First-principles data

Q: What does r²SCAN + SOC give for n-type carriers in famatinite (Cu3SbS4) (remark: The undoped crystal's own electrons and holes change the coefficient by 10 μV/K or more up to 10²⁰ per cm³ at 300 K, up to 10²¹ at 600 K and up to 10²¹ at 900 K, and the second set's often at heavier doping and lower temperature too. Those values, of which some even have their sign reversed, hang on the overlap, and on giving electrons and holes the same relaxation time. r2SCAN can close a real gap. HSE06 gives these bands a gap of 0.43 eV)?
A: The absolute Seebeck coefficient S(T = 900 K) at doping level N = 1e+18 cm⁻³ is 48 uV/K, the absolute Seebeck coefficient S(T = 900 K) at doping level N = 1e+19 cm⁻³ is 47 uV/K, the absolute Seebeck coefficient S(T = 900 K) at doping level N = 1e+20 cm⁻³ is 37 uV/K and the absolute Seebeck coefficient S(T = 900 K) at doping level N = 1e+21 cm⁻³ is -42 uV/K.

Q: What does PET-OMat-S (machine-learned potential) give for trigonal ZrMoSiC3 [P3m1]?
A: The volume is 13.3 Å3/atom.

Q: What does r²SCAN + SOC give for monoclinic KBeVTe3 [P21/m]?
A: The orbital moment μL of V for b-axis magnetisation is -0.015 Bohr magnetons.

Q: What does r²SCAN+rVV10 give for monoclinic C12H9I2N3Pb [Cc]?
A: The elastic tensor component C46 is 1.1 GPa.

Q: What does r²SCAN+rVV10 with HSE06 band edges give for a SnSe (010) (Cmcm)/YN (100) (Fm-3m) heterostructure?
A: The valence band step from YN to SnSe is 0.36 eV and the conduction band step from YN to SnSe is -0.22 eV.

Task: estimate the HSE06 result for tetragonal HfTiZn [P4/nmm].
Answer: near-Fermi-level density of states (DOS, window half-width ≈ 0.2 eV) 0.614 states/eV per atom, isotropic shear modulus μ (Hill approximation) 67.31 GPa, Young's modulus (Voigt–Reuss–Hill average) 168.8 GPa, c11 199.8 GPa, c12 46.26 GPa and c13 94.04 GPa

Q: What does r²SCAN+rVV10 give for Fm-3m LaSb(100) on Fd-3m YRh2(100)?
A: The interface separation energy is 2.08 J m-2, the shortest nearest-neighbor distance across the interface is 2.54 angstrom and the Φ(LaSb) − Φ(YRh2) is -0.36 eV.

Q: What does HSE06 give for monoclinic Mg2RuInGa2 [C2/m] (remark: doubtful: the cell and its end members may not have kept one structure)?
A: The energy of mixing ΔE_mix (reference states: Mg2RuGa3 and Mg2RuIn3, both in space group R-3m) is 20.98 meV/atom.